Simulation summary

DFT (r2SCAN) run on GaPt3Ba4 (Pmm2) finished: ωp = 2.60 eV, r.m.s. Fermi speed = 4.20 ×10⁵ m/s, interconnect figure of merit ρλ = 33.5 ×10⁻¹⁶ Ω m², minimum plasma frequency = 1.60 eV, ωp,max = 3.28 eV, product of resistivity and electron mean free path along the most favourable axis = 23.1 ×10⁻¹⁶ Ω m²
r2SCAN+U run on Al9CrO12(BO3)2 (P1) finished: 11 component of the elastic stiffness tensor in Voigt notation = 339 GPa, 12 component of the elastic stiffness tensor in Voigt notation = 132 GPa, 13 component of the elastic stiffness tensor in Voigt notation = 111 GPa, 22 component of the elastic stiffness tensor in Voigt notation = 262 GPa, 23 component of the elastic stiffness tensor in Voigt notation = 124 GPa, 33 component of the elastic stiffness tensor in Voigt notation = 237 GPa
DFT (r2SCAN) run on CuNbGeSi (P4/nmm) (remark: metallic, and in good metals electrons carry most of the heat) finished: Pugh ratio (K/G) = 1.65, longitudinal acoustic velocity = 6.34 km/s, transverse sound velocity = 3.67 km/s, average speed of sound = 4.07 km/s, Debye temperature = 497 K, lower limit of lattice thermal conductivity = 1.3 W m⁻¹ K⁻¹
hybrid DFT (HSE06) run on Ba3AlF9 (Pnma), F vacancy, site 4c at 0.36 0.25 0.65 finished: (1+/0) charge transition level above the VBM = 6.76 eV, (1+/0) charge transition level below the CBM = 2.19 eV, (0/1−) charge transition level above the VBM = 7.97 eV, (0/1−) charge transition level below the CBM = 0.98 eV
DFT (r2SCAN) run on BiAu2Pd (F-43m) finished: absorption cross section per unit volume of a small sphere in water from 400 to 700 nm = 15 μm²/μm³, absorption cross section per unit volume of a small sphere in water from 700 to 1350 nm = 4.8 μm²/μm³
r2SCAN+rVV10 run on GaK2Sb2 (Pnma) finished: occupied Sb 5s band center relative to the valence band maximum = -8.40 eV, Sb 5p orbital occupancy per atom = 3.8, occupied Sb 5p band center relative to the valence band maximum = -1.54 eV
r2SCAN+rVV10 run on Ba3In2Sb4 (C2/c) finished: density-of-states mass of conduction electrons = 0.66 m_0, 300 K effective density of conduction-band states NC = 1.4e+19 cm^-3, ΔE to next CB = 0.07 eV, effective mass of holes = 0.34 m_0, density of states effective mass of holes = 0.37 m_0, Nv at 300 K = 5.7e+18 cm^-3
DFT (r2SCAN) run on ZnO(000-1) contacted by FeB4 finished: interface energy per unit area = 1.93 J/m²
r2SCAN+rVV10 run on MgAsSe3 (C2/m) finished: sliding barrier ΔE_slide = 1.59 meV/Å², sliding energy barrier (higher value if there are two interlayer gaps) = 1.59 meV/Å²
DFT (r2SCAN) run on Ga4Ti5 (P63/mcm) finished: Ti 3d orbital occupancy per atom = 2.9, normalized first moment of the occupied Ti 3d projected density of states about EF = -1.36 eV, Ga 4s orbital occupancy per atom = 1.2, normalized first moment of the occupied Ga 4s projected density of states about EF = -6.53 eV, Ga 4p orbital occupancy per atom = 2.5, normalized first moment of the occupied Ga 4p projected density of states about EF = -2.53 eV
MACE-MPA-0 (machine-learned potential) run on NiPt2Pd3Fe2 (Pmm2) (remark: without LO-TO splitting) finished: highest optical phonon frequency at Γ = 240 cm⁻¹
DFT (r2SCAN) run on Ta4VS8 (P63/mmc) finished: atomic volume = 18.1 Å³/atom
r2SCAN+U+rVV10 and HSE06 run on molybdenum tribromide (MoBr3) (P63/mcm) finished: low-frequency dielectric constant = 5.2
r2SCAN+rVV10 run on CaO2H2(0001) [P-3m1] on top of MgO(100) [Fm-3m] finished: ideal work of separation = 0.715 J/m², minimum interfacial distance = 1.61 angstrom, dipole-induced potential shift at the interface = -1.27 eV
r2SCAN+U run on Cu2MgP2O8 (P21/c) finished: net spin moment = 0.00 μ_B/atom
the Boltzmann equation for a metal (on r2SCAN's electron-phonon coupling, with PBEsol's spin-orbit correction) run on In2HgTe2 (P21/m) finished: electron mean free path λ at 300 K (r2SCAN, with any SOC correction) = 3.5 nm, phonon-limited electrical resistivity at 300 K = 72.28 μΩ-cm, r2SCAN resistivity of a square wire of width 8 nm at 300 K, including any spin-orbit correction = 84.6 μΩ-cm, electron Drude lifetime τD at T = 300 K from r2SCAN, with spin–orbit correction if any = 4.1 fs, resistivity along the most resistive direction divided by that along the least resistive (r²SCAN, any spin-orbit correction included) = 1.24, ρph(300 K) along the best-conducting direction (r2SCAN, SOC-corrected where applicable) = 63.97 μΩ-cm
r2SCAN+rVV10 run on GdCeCs2S4 (P-3m1) finished: m* of holes parallel to the (001) plane = 45 m_0
DFT (r2SCAN) run on LaLuO3 (Pnma) finished: effective mass of electrons along the crystallographic a axis = 2.2 m_0, effective mass of electrons along the crystallographic b axis = 2.3 m_0, me* along c = 8.7 m_0
DFT (r2SCAN) run on LBO (lithium triborate) finished: energy above the ground-state hull = 0.0 meV per atom, E_coh = 6.40 eV per atom, ρ = 2.48 g cm⁻³; vs experiment: density = 2.474 g/cm³ (single crystal)
DFT (r2SCAN) run on ZnNi4Y (Cmmm) finished: heat of formation = -0.35 eV per atom
MACE-MPA-0 (machine-learned potential) run on GeSi10C (P3m1) finished: heat of formation = 0.16 eV per atom
DFT (r2SCAN) run on V2CuTe4 (C2/m) finished: net spin moment = 0.55 μ_B/atom
r2SCAN+rVV10 run on Nb3Se8Br4 (P2/m) finished: heat of formation = -0.79 eV per atom
DFT (r2SCAN) run on orthorhombic NbCaO3 finished: mean vibrational frequency = 323 cm⁻¹, Debye temperature from the mean phonon frequency = 619 K, max. phononic bandgap width = 42 cm⁻¹, vibrational zero-point energy = 60.0 meV per atom, cV(298 K) = 0.553 J/g·K